According to r2SCAN+rVV10, orthorhombic Cs3Bi5Cu2S10 [Pnnm] has an average QTAIM atomic volume of Cs of 37.3 Å³, an average QTAIM atomic volume of Bi of 22.3 Å³, an average QTAIM atomic volume of Cu of 14.5 Å³ and an average QTAIM atomic volume of S of 29.4 Å³.